## 12R-plumbous iodide
r2SCAN+rVV10 results
cell volume V (hexagonal axes, 18 atoms): 768.4 Å³
volume per atom: 42.69 Å³

## Tl₂SBr₆ [Fm3̄m]
PBEsol results
cell volume V (Z = 4): 1022 Å³

## NaHTa₂O₆ [R3]
PBE results
cell volume V (hexagonal axes, 30 atoms): 386.9 Å³

## Al48Ge11SiO96 [C2/m]
r2SCAN results
cell volume V: 3073 Å³
number of atoms in the cell: 312

## MgSc2GeO6 [P21/c]
r2SCAN results
cell volume V: 199.4 Å³
number of formula units Z: 2

## CaVS₃ (calcium vanadium sulfide) [Pnma]
HSE06 results
cell volume V: 380.9 Å³
number of formula units Z: 4

## Li₉La₂Mg₃As₇ (lithium lanthanum magnesium arsenide) [P6̄]
r2SCAN+rVV10 results
cell volume V (21 atoms): 399.4 Å³

## Mo-Pb compound MoPb₂ [I4/mcm]
LDA results
cell volume V (12 atoms): 255.7 Å³

## Y2ZrTaAs2 [Immm]
HSE12 results
cell volume V (Z = 2): 254.0 Å³
volume per atom: 21.17 Å³

## Mo-In compound Mo₃In [P4/mmm]
HSE12s results
cell volume V: 67.28 Å³
number of atoms in the cell: 4
volume per atom: 16.82 Å³

## WVSi4C6 [P3m1]
r2SCAN results
cell volume V (Z = 1): 131.6 Å³

## In₂Al₄AsP₃Sb₂ [C2]
LDA results
cell volume V (Z = 2): 587.5 Å³
volume per atom: 24.48 Å³